## Co3Ni (R-3m, No. 166)
r²SCAN results
total magnetic moment: 6.21 μB/formula unit

## Np3Tl (Pm-3m)
LDA results
remark: another spin order may be lower
total magnetic moment: 7.15 μB/formula unit

## MnTiO3F (Cc)
r2SCAN+U results
total magnetic moment: 4.00 μB/formula unit

## YNi11Si (C2/m, No. 12)
r²SCAN results
total magnetic moment: 5.08 μB/formula unit

## Ca2MnWO6 (P21/c, No. 14)
r2SCAN+rVV10 results
total magnetic moment: 0.00 μB/formula unit

## MgIn2F4 (I4/mmm)
r2SCAN+rVV10 results
total magnetic moment: 0.00 μB/formula unit

## VRh (Pm-3m, No. 221)
BLYP results
total magnetic moment: 1.87 μB/formula unit

## dimer-phase cesium antimony iodide
r²SCAN results
total magnetic moment: 0.00 μB/formula unit

## AgCrTe2 (R3m, No. 160)
r²SCAN results
remark: other calculations of this phase find no net moment
total magnetic moment: 3.0 μB/formula unit

## ScAl3N4 (P3m1, No. 156)
HSE06 results
total magnetic moment: 0.00 μB/formula unit

## BaIr2As2 (I4/mmm, No. 139)
r²SCAN results
total magnetic moment: 0.00 μB/formula unit

## silver tricyanomethanide (Ima2, No. 46)
r2SCAN+rVV10 results
total magnetic moment: 0.00 μB/formula unit